First-principles data

trigonal NbTiSSe3 (space group P3m1) was studied in r2SCAN+D3(BJ), where its minimum optical phonon frequency ω_min at the Γ point (imaginary modes negative) equals 23.45 cm^-1.
tetragonal ScAg2GaS4 (space group I-4) was studied in PBEsol, where its minimum optical phonon frequency ω_min at the Γ point (imaginary modes negative) equals 31.77 cm^-1, its average high-frequency dielectric constant equals 7.184 and its mean long-wavelength refractive index equals 2.680.
orthorhombic BaCu4As2 (space group Cmmm) (at 5 gigapascals) was studied in PBEsol, where its minimum optical phonon frequency ω_min at the Γ point (imaginary modes negative) equals 39.53 cm^-1.
monoclinic InAl3P4 (space group Cm) was studied in r2SCAN, where its minimum optical phonon frequency ω_min at the Γ point (imaginary modes negative) equals 78.00 cm^-1.
trigonal VSnS2Se2 (space group P-3m1) was studied in rVV10, where its minimum optical phonon frequency ω_min at the Γ point (imaginary modes negative) equals 28.39 cm^-1.
Within r2SCAN, orthorhombic Cd3STe2 (space group Imm2) (-2% (001) biaxial strain) is found to have a minimum optical phonon frequency ω_min at the Γ point (imaginary modes negative) of 33.59 cm^-1.
Within PBEsol, TiMo3CN3 (space group Pm-3m) is found to have a minimum optical phonon frequency ω_min at the Γ point (imaginary modes negative) of -244.0 cm^-1.
Within PET-OMat-S (machine-learned potential), LaGeN2F (space group Cmcm) (-2.4% uniaxial strain along [100]) is found to have a minimum optical phonon frequency ω_min at the Γ point (imaginary modes negative) of 64.18 cm^-1.
Within HSE06, trigonal ZnS (space group P3m1) (-1.5% (10-10) biaxial strain) is found to have a minimum optical phonon frequency ω_min at the Γ point (imaginary modes negative) of 32.83 cm^-1.
Within HSE06, TaRhCo (space group P63/mmc) (+1.5% biaxial strain in the (0001) plane) is found to have a minimum optical phonon frequency ω_min at the Γ point (imaginary modes negative) of 76.88 cm^-1.
cubic Ti3TaC (space group Pm-3m) was studied in HISS, where its minimum optical phonon frequency ω_min at the Γ point (imaginary modes negative) equals 81.69 cm^-1.
tetragonal Ir2MnAl (space group P4/mmm) was studied in HSE06, where its minimum optical phonon frequency ω_min at the Γ point (imaginary modes negative) equals 118.5 cm^-1.
Within PET-OMat-S (machine-learned potential), tetragonal V3Mo5 (space group P4/mmm) is found to have a minimum optical phonon frequency ω_min at the Γ point (imaginary modes negative) of 65.21 cm^-1.
Within PBEsol, monoclinic Li2B2STe2Se (space group C2) is found to have a minimum optical phonon frequency ω_min at the Γ point (imaginary modes negative) of 83.81 cm^-1, an average high-frequency dielectric constant of 7.333 and a mean long-wavelength refractive index of 2.708.
bct Si (space group I4/mmm) was studied in PBEsol, where its minimum optical phonon frequency ω_min at the Γ point (imaginary modes negative) equals 134.2 cm^-1, its lattice thermal conductivity at room temperature, averaged over x, y and z equals 71.17 W/(m·K), its κ_lat ⊥ c at room temperature equals 62.38 W/(m·K), its lattice contribution to the c-axis thermal conductivity at room temperature equals 88.75 W/(m·K) and its Tr(κ_L)/3 at room temperature with zero isotopic mass variance equals 73.71 W/(m·K). When Si (Fd-3m) is measured, the thermal conductivity is 150 W/(m K) (bulk). When Si (diamond, Fd-3m) is measured, the thermal conductivity is 148 W/(m K).
cubic LiScPtSn (space group F-43m) was studied in PBEsol, where its minimum optical phonon frequency ω_min at the Γ point (imaginary modes negative) equals 140.5 cm^-1, its average high-frequency dielectric constant equals 17.69, its mean long-wavelength refractive index equals 4.206 and its double refraction (n_e − n_o) equals 0.000.
Within PBEsol, IrNiCu2 (space group Pmm2) is found to have a minimum optical phonon frequency ω_min at the Γ point (imaginary modes negative) of 107.4 cm^-1, an e-ph coupling constant of 0.334 and an electronic mean free path at room temperature of 5.348 nm.
rhombohedral HgGa4P4Se (space group R3m) (+0.75% (0001) biaxial strain) was studied in PET-MAD-S 1.6 (machine-learned potential), where its minimum optical phonon frequency ω_min at the Γ point (imaginary modes negative) equals 24.98 cm^-1.
MgHg2Se2Te (space group Imm2) was studied in PET-OMat-S (machine-learned potential), where its minimum optical phonon frequency ω_min at the Γ point (imaginary modes negative) equals 21.85 cm^-1, its lattice thermal conductivity at room temperature, averaged over x, y and z equals 0.817 W/(m·K) and its Tr(κ_L)/3 at room temperature with zero isotopic mass variance equals 0.820 W/(m·K).
Within SevenNet-l3i5 (machine-learned potential), monoclinic La2Fe2Al2C (space group C2/m) is found to have a minimum optical phonon frequency ω_min at the Γ point (imaginary modes negative) of 92.92 cm^-1.
orthorhombic RhPt5 (space group Cmmm) (+1.5% (010) biaxial strain) was studied in HSE06, where its minimum optical phonon frequency ω_min at the Γ point (imaginary modes negative) equals 103.0 cm^-1.
PbBi2TiO6 (space group R3) was studied in r2SCAN, where its minimum optical phonon frequency ω_min at the Γ point (imaginary modes negative) equals 78.41 cm^-1, its average high-frequency dielectric constant equals 6.686, its mean long-wavelength refractive index equals 2.586 and its double refraction (n_e − n_o) equals -0.203.
Within HSE06, BeMg3SeTe3 (space group P3m1) is found to have a minimum optical phonon frequency ω_min at the Γ point (imaginary modes negative) of 33.41 cm^-1.
Within SevenNet-l3i5 (machine-learned potential), VPt (space group Cmmm) is found to have a minimum optical phonon frequency ω_min at the Γ point (imaginary modes negative) of 35.86 cm^-1.